DFT results

## SrAuSi3 in I4mm
PET-OMat-S (machine-learned potential) results
volume of the unit cell: 197.4 Å³
number of atoms in the cell: 10

## Sc$_3$InGa$_2$Al$_2$O$_{12}$ in R3, #146
MACE-MPA-0+D3(BJ) (machine-learned potential) results
conventional cell volume (hexagonal axes, 60 atoms): 624.5 Å³

## ordered ZnS$_{0.25}$Se$_{0.75}$ in P$\bar{4}$3m, #215
MS0 results
volume of the unit cell (8 atoms): 176.2 Å³
volume per atom: 22.02 Å³

## AgCd$_2$InSe$_4$ in Cm, #8
PET-OMat-S (machine-learned potential) results
unit cell volume: 471.5 Å³
number of formula units Z: 2

## BaAl$_2$Si$_2$ in P$\bar{3}$m1, #164
DFT-r2SCAN results
volume of the conventional unit cell (5 atoms): 121.3 Å³

## Sr$_2$PbHfO$_6$ in Fm$\bar{3}$m, #225
MACE-MPA-0 (machine-learned potential) results
volume of the conventional unit cell: 594.6 Å³
number of atoms in the cell: 40
volume per atom: 14.86 Å³

## Cd$_4$Hg$_3$S$_2$Se$_5$ in R3m, #160
DFT-r2SCAN results
unit cell volume (hexagonal axes): 951.4 Å³
number of atoms in the cell: 42

## CSi$_4$ in I4$_1$/amd, #141
DFT-PBEsol results
unit cell volume: 312.1 Å³
number of formula units Z: 4